formula  space group  functional  remark  result
Pd4In2SnSb  #6  PBEsol+DMFT  -  electronic heat capacity coefficient γ 5.808 mJ/(mol K²)
Hf4CuGe  #97  r²SCAN  -  energy above hull 46 meV/atom; cohesive energy 5.93 eV/atom; states at Fermi level 1.07 per eV per atom; unenhanced Sommerfeld coefficient 15.12 mJ/(mol K²); density 12.45 g/cm³; formation energy with spin-orbit coupling -0.392 eV/atom
amorphous Ge42Te58  -  r2SCAN+rVV10  a learned potential made the glass  vibrational entropy at 300 K 5.56 k_B per atom; zero-point energy 20.4 meV/atom
ordered BaSe0.5Te0.5  #166  PET-OMAD-S (machine-learned potential)  -  lowest optical phonon at the zone centre (negative if imaginary) 72.96 cm⁻¹; mean linear thermal expansion coefficient at 300 K 15.81 10⁻⁶/K; mean Grüneisen parameter at 300 K 1.507; heat capacity at constant pressure at 300 K 50.18 J/(mol K); entropy at 298.15 K 97.08 J/(mol K)
SrNiRh2Ga4  #166  r²SCAN  -  energy above hull 72 meV/atom; cohesive energy 4.17 eV/atom; states at Fermi level 0.44 per eV per atom; unenhanced Sommerfeld coefficient 8.24 mJ/(mol K²); density 7.51 g/cm³
YCo4B4  #137  r²SCAN  -  energy above hull 17 meV/atom; states at Fermi level 0.38 per eV per atom; unenhanced Sommerfeld coefficient 8.01 mJ/(mol K²); density 7.07 g/cm³
ZrCoSn  #189  r²SCAN  -  energy above hull 20 meV/atom; cohesive energy 5.00 eV/atom; states at Fermi level 0.22 per eV per atom; unenhanced Sommerfeld coefficient 1.53 mJ/(mol K²); density 8.44 g/cm³; formation energy with spin-orbit coupling -0.443 eV/atom
CuNi3Se8  C2/m  r²SCAN  -  energy above hull 38 meV/atom; cohesive energy 3.41 eV/atom; states at Fermi level 0.43 per eV per atom; unenhanced Sommerfeld coefficient 12.2 mJ/(mol K²); density 6.44 g/cm³
Cs2LiNiI6  P-3m1  r2SCAN+U+rVV10  -  energy above hull 50 meV/atom; states at Fermi level 0.36 per eV per atom; unenhanced Sommerfeld coefficient 8.4 mJ/(mol K²); density 4.89 g/cm³; formation energy with spin-orbit coupling -1.037 eV/atom
YPt6Ge  #123  r²SCAN  -  energy above hull 107 meV/atom; cohesive energy 5.89 eV/atom; states at Fermi level 0.47 per eV per atom; unenhanced Sommerfeld coefficient 8.96 mJ/(mol K²); density 17.06 g/cm³; formation energy with spin-orbit coupling -0.589 eV/atom
HfTiMnRu  #216  PBEsol+DMFT  -  electronic heat capacity coefficient γ 15.092 mJ/(mol K²)
SrGeTeO6  #149  r2SCAN, harmonic, at constant volume  -  harmonic heat capacity at 298 K by r2SCAN 162.9 J/(mol K)